{"compound": "MgRhZn", "space_group": "I4mm", "system": "Al_Zn, 1/9 substitution", "method": "HSE06", "density of states within about 0.4 eV of the Fermi energy [states/eV per atom]": 0.221}
{"compound": "Pt3NiSe8", "space_group": "R-3m", "system": "Br_Se (next to 3 Pt), 1/32 substitution", "method": "r²SCAN+D3(BJ)", "density of states within about 0.4 eV of the Fermi energy [states/eV per atom]": 0.247}